| Crystal | Symmetry | Case | Functional | Remark | Result |
|---|---|---|---|---|---|
| AgCoO2 | P63/mmc, hexagonal | Ni_Co defect | r2SCAN with HSE06 band edges | - | emission FWHM at 300 K for electron capture in charge state +1 0.29 eV |
| HfFe6Ir | P4/mmm, tetragonal | on the lattice of VFe6Ir | WC | doubtful | E_MCA (positive: easy axis, negative: easy plane) 0.050 meV atom⁻¹; MAE per unit volume (positive for easy-axis anisotropy) 0.694 MJ/m³ |
| Mg4Au3Cu | R-3m, rhombohedral | neutral V_Cu defect, 32-atom cell, from the pure elements | PET-OMat-S (machine-learned potential) | - | formation energy 0.09 eV |
| AgCu(SeO4)2 | P-1, triclinic | - | r2SCAN+U | - | Weiss temperature θW -58 K |
| (010) MgCd2ZnO4 surface | C2/m, monoclinic | 7.9 Å film | r2SCAN+rVV10 | - | surface electron affinity χ 4.64 eV |
| AgIn5Te8 | P-42m, tetragonal | - | r2SCAN+rVV10 | - | modulus of elasticity in shear 14.4 GPa; elastic modulus (E) 37.1 GPa; ν 0.29; D_calc 5.78 g/cm3; bulk modulus B 29.3 GPa; elastic anisotropy (universal index) 1.1 |
| Ti3PtC | Cmcm, orthorhombic | - | r2SCAN | - | unscreened Drude plasma frequency ħω_p 3.00 eV; lowest bare plasma energy over all polarisations 1.76 eV; lowest plasmon excitation energy 14.58 eV; plasmonic figure of merit −ε′/ε″ at 633 nm 0.05; opaque-surface solar absorptance α_sol 43 %; luminous transmittance of a 10 nm thick film 27 % |
| MnFe2AlC | C2/m, monoclinic | - | r2SCAN | - | largest sphere-integrated spin magnetisation 2.61 Bohr magnetons |